Simulation summary

Within DFT (PBEsol), B2 Ti1 V1 in P4/mmm, No. 123 (on the lattice of TiVC2) is found to have a lowest optical phonon at the zone centre (negative if imaginary) of 257.4 cm⁻¹, a resistivity from phonons at 300 K (in the basal plane) of 5.032 μΩ cm, a resistivity from phonons at 300 K (along c) of 5.033 μΩ cm, an electron-phonon coupling constant λ of 0.267 and an electrons' mean free path at 300 K of 17.11 nm.

Within DFT (r2SCAN), L10 iron palladium is found to have a shear modulus of 73 GPa and a Young's modulus of 193 GPa.

Within DFT (r2SCAN), Fe2 Na1 O6 Ti1 in C2, No. 5 is found to have a density of 3.64 g/cm³ and a cohesive energy of 5.25 eV/atom.

Within DFT (PBEsol), a (1 0 0)-oriented surface of matlockite PbFCl in P4/nmm, No. 129 (10.0 Å film) is found to have a surface electron affinity of 2.86 eV.

Ga1 Li2 O4 V1 in I-4m2, No. 119 was studied in r²SCAN+U, where its calculated least direct gap equals 1.00 eV.

In1 Na3 S6 Sc2 in C2/m, No. 12 was studied in DFT (PBEsol), where its mean distance from In to its 6 nearest neighbours equals 2.629 Å and its mean distance from Sc to its 6 nearest neighbours equals 2.587 Å.

Within DFT (r2SCAN), SrBeF4 in Pna21 is found to have an electronic permittivity by r2SCAN of 2.11.

Within r²SCAN+rVV10, averaged at 300 K, UO₂(OH)₂·H₂O in Pnc2, No. 30 is found to have a mean hole mass of 4.92 mₑ.

C2 Si1 Ti1 in P3m1, No. 156 was studied in revPBE, where its hole mass (harmonic mean over directions) equals 0.380 m_e.

Within PBEsol against the same mixture, CaAl2O4 in P21/m (compare: mixture) is found to have an energy in PBEsol above the mixture of its competing phases of -41 meV per atom.

As2 B1 Ga1 in P-4m2, No. 115 (+1.2% biaxial strain in the (001) plane) was studied in DFT (PBEsol), where its bulk modulus equals 91 GPa.

rock-salt strontium telluride in Fm-3m, No. 225 was studied in DFT (LDA), where its longitudinal speed of sound in a polycrystal equals 3.714 km/s, its transverse speed of sound in a polycrystal equals 2.145 km/s and its elastic Debye temperature equals 216.8 K.

Within DFT (PBE), Cs2O in I422 is found to have a net moment of 0.00 μB/atom.

As1 Pa3 in Pm-3m, No. 221 was studied in DFT (PBE), where its energy of formation equals -0.47 eV/atom.

Ag1 Al2 Ga4 Hf4 Zn1 in P-1, No. 2 was studied in PET-OMAD-S (machine-learned potential), where its energy of formation equals -0.41 eV/atom.

Within r²SCAN+rVV10, Li2GeTe2 in P-3m1 is found to have an energy of formation of -0.64 eV/atom.

Nb1 O6 Ti1 Y1 in P2₁/c, No. 14 was studied in hybrid DFT (HSE06), where its calculated band gap equals 4.69 eV.

As6 Hf1 K2 O12 in P2₁/c, No. 14 (temperature: 300) was studied in Boltzmann equation in PET-MAD, on a structure that the potential relaxed and DFT didn't, where its mean lattice thermal conductivity at 300 K by the Boltzmann equation in a learned potential equals 0.37 W/(m K), its lattice thermal conductivity in its best direction at 300 K by the Boltzmann equation in a learned potential equals 0.45 W/(m K), its lattice thermal conductivity in its worst direction at 300 K by the Boltzmann equation in a learned potential equals 0.30 W/(m K), its ratio of the best direction's lattice thermal conductivity to the worst's at 300 K by the Boltzmann equation in a learned potential equals 1.51, its mean lattice thermal conductivity with one isotope of each element at 300 K by the Boltzmann equation in a learned potential equals 0.37 W/(m K) and its mean width of the phonons, as a share of their frequency, at 300 K by the Boltzmann equation in a learned potential equals 6.1 %.

In experiments on AlSb (F-43m), the smallest direct gap is 2.22 eV (zincblende, 298 K, electroreflectance). Within PBE+D3, B3 aluminum antimonide is found to have a calculated smallest direct gap of 1.580 eV.

As measured, HfO2 (phase not stated) has an electronic permittivity of 4 (refractive index squared). t-hafnium oxide was studied in DFT (PBEsol), where its mean electronic relative permittivity equals 5.133.

Within EAM (force field), fluorite-type purple plague (+1% biaxial strain in the (001) plane) is found to have an energy relative to the unstrained cell of -1.101 meV/atom and a mean in-plane stress, positive in tension of -0.790 GPa.

BaPN2I in C2221 was studied in r²SCAN+rVV10, where its net moment equals 0.00 μB/atom.

β-lithium aluminide in Fd-3m, No. 227 was studied in PET-OMat-S (machine-learned potential), where its volume equals 15.9 Å³/atom.

Within DFT (r2SCAN), Cl1 H2 I1 Sr2 in P4mm, No. 99 (gap: HSE06, wavelength: 1064, thickness: 500) is found to have a calculated Kane energy of the transition across the least direct gap of 0.00 eV.

Within AM05, a neutral Hg vacancy (site 1 of 2) in MgCd2Hg3S6 in Cm (36-atom cell) is found to have a largest spin moment on one atom of 0.000 μB.

Br4 I2 Li1 Nb1 in P1, No. 1 was studied in HSEsol, where its calculated least direct gap equals 1.76 eV and its density equals 4.43 g/cm³.

Within r²SCAN+D3, ScSb3F12 in Cm is found to have a volume of 14.2 Å³/atom.

A 2D sheet of Sb₂Te₃ (antimony telluride) in R-3m, No. 166 (2 layers) was studied in PBE+D3(BJ), where its cleavage energy equals 0.48 J/m2.

Ag2 Bi1 Mg4 Pd1 in P4/mmm, No. 123 was studied in DFT (r2SCAN), where its volume equals 19.4 Å³/atom.

F6 Ni1 Ru1 in R-3, No. 148 was studied in r²SCAN+rVV10, where its largest atomic moment equals 1.68 μB and its magnetisation equals 0.00 T.

Within DFT (PBE), C1 Si1 Ta1 W1 in Pmm2, No. 25 is found to have a density of states within about 0.2 eV of the Fermi level of 0.425 states/eV per atom and a mean Fermi velocity of 3.965 10⁵ m/s.

Ge3Sc2Se3Te3 in C2/m (at 1.5 GPa) was studied in DFT (PBE), where its calculated smallest direct gap equals 0.580 eV.